Calculated properties

compound & space group & functional & result \\
\hline
hexagonal vanadium monophosphide & P6̄m2, #187 & r2SCAN+rVV10 & unit cell volume (Z = 1) 26.32 Å³ \\
monoclinic ZnMg₇ & C2/m, #12 & r2SCAN & unit cell volume 340.8 Å³; number of formula units Z 2 \\